Simulation summary

compound & symmetry & theory & remark & result \\
\hline
Tl2VO4(AsO4) & I-4m2 & r²SCAN+rVV10 & no self-trapped carrier was found & electron self-trapping energy 0.00 eV \\
Ag2TiTeO6 & R3 & r2SCAN & no self-trapped carrier was found & electron self-trapping energy 0.00 eV \\
HfGeO4 & C2 & r2SCAN & - & electron self-trapping energy 1.19 eV; depth of the self-trapped electron's level 2.61 eV; self-trapping energy of an electron on a metal or metalloid 1.19 eV \\
RbTaMoO₆ & No. 46 & r2SCAN & - & electron self-trapping energy 0.93 eV; depth of the self-trapped electron's level 1.96 eV; self-trapping energy of an electron on a metal or metalloid 0.93 eV \\